{"compound": "Pb4HgSeTe4", "space_group": "I4mm", "method": "r2SCAN+rVV10", "conventional cell volume [Å³]": 638.7, "number of atoms in the cell": 20}
{"compound": "tetragonal CdAl₂S₄", "space_group": "I4̄2m, #121", "method": "r2SCAN", "conventional cell volume (14 atoms) [Å³]": 315.0, "volume per atom [Å³]": 22.50}